Crystal, Symmetry, System, Theory, Remark, Surface energy [J/m2]
orthorhombic Ni4GeSi(010) surface, Pmn21, without spin polarization, r²SCAN, -, 1.64
monoclinic SrZnV2O7(10-1) surface, P21/c, "top layer O, then ZnO and VO", r²SCAN, -, 0.61
Ba4Bi2Cd2O10(O2), Cm, (111) surface, r²SCAN, perhaps lowered by a distortion, 0.86
Co2FeGa, Fm-3m, (210) surface, r²SCAN, -, 2.45
monoclinic Au5Zn2Al2(010) surface, C2/m, 8.7-Å-thick slab, PET-OMat-S (machine-learned potential), -, 0.63
triclinic Ag2BiCuO4(111) surface, P1, -, r²SCAN, -, 0.69
FeP4, C2221, "(001) surface, 10.9 Å film", GGA-PBEsol, -, 1.35
tetragonal KCuO(110) surface, I4/mmm, -, r²SCAN, -, 0.28